Calculated properties

1. SrCuSbOSe2 [P21/m], at 300 K: r2SCAN median free path (heat carriers) 12 nm, median speed (heat carriers) 2.0 km/s, median lifetime (heat carriers) 5.7 ps
2. rhombohedral CrMoF6 [R-3, No. 148], for T = 600 K: r2SCAN+U median free path (heat carriers) 15 nm, median speed (heat carriers) 3.5 km/s, median lifetime (heat carriers) 4.2 ps
3. Ca2LaTaO6 [Pc], at 300 K: r2SCAN median free path (heat carriers) 25 nm, median speed (heat carriers) 3.0 km/s, median lifetime (heat carriers) 8.1 ps
4. triclinic MgAl2Te2Se2 [P1, No. 1], for T = 600 K: r2SCAN+rVV10 median free path (heat carriers) 40 nm, median speed (heat carriers) 2.1 km/s, median lifetime (heat carriers) 18 ps
5. monoclinic Ba2YAg5S6 [C2/m, No. 12], for T = 300 K: r2SCAN median free path (heat carriers) 5.0 nm, median speed (heat carriers) 1.8 km/s, median lifetime (heat carriers) 3.4 ps
6. Ca2CuZn2As3 [P63/mmc], at 300 K: r2SCAN median free path (heat carriers) 30 nm, median speed (heat carriers) 2.5 km/s, median lifetime (heat carriers) 12 ps
7. monoclinic Fe2O(PO4) [C2/c, No. 15], for T = 600 K: r2SCAN+U median free path (heat carriers) 3.7 nm, median speed (heat carriers) 3.2 km/s, median lifetime (heat carriers) 1.2 ps
8. monoclinic PtP2S6 [C2, No. 5], for T = 600 K: r2SCAN+rVV10 median free path (heat carriers) 59 nm, median speed (heat carriers) 3.1 km/s, median lifetime (heat carriers) 18 ps
9. Mg2GaCr3S8 [R-3m], at 600 K: r2SCAN median free path (heat carriers) 51 nm, median speed (heat carriers) 3.4 km/s, median lifetime (heat carriers) 14 ps
10. langasite-type Ba3Zn3(TeO6)(PO4)2, for T = 300 K: r2SCAN median free path (heat carriers) 33 nm, median speed (heat carriers) 2.4 km/s, median lifetime (heat carriers) 9.7 ps
11. orthorhombic Sr2ZnSbP [Cmc21, No. 36], for T = 600 K: r2SCAN+rVV10 median free path (heat carriers) 13 nm, median speed (heat carriers) 2.1 km/s, median lifetime (heat carriers) 5.9 ps
12. rhombohedral Ba3ScIrO6 [R-3c, No. 167], for T = 300 K: r2SCAN median free path (heat carriers) 32 nm, median speed (heat carriers) 2.6 km/s, median lifetime (heat carriers) 13 ps
13. orthorhombic BaCu3O4 [Cmmm, No. 65], for T = 300 K: r2SCAN median free path (heat carriers) 8.6 nm, median speed (heat carriers) 2.8 km/s, median lifetime (heat carriers) 3.9 ps
14. rhombohedral La2MgRuO6 [R-3, No. 148], for T = 300 K: r2SCAN median free path (heat carriers) 8.7 nm, median speed (heat carriers) 2.6 km/s, median lifetime (heat carriers) 3.9 ps
15. monoclinic AgTeO4 [P21/c, No. 14], for T = 600 K: r2SCAN median free path (heat carriers) 22 nm, median speed (heat carriers) 2.8 km/s, median lifetime (heat carriers) 7.9 ps
16. orthorhombic CoFeTa4O12 [Cmmm, No. 65], for T = 600 K: r2SCAN+U median free path (heat carriers) 7.6 nm, median speed (heat carriers) 2.7 km/s, median lifetime (heat carriers) 2.5 ps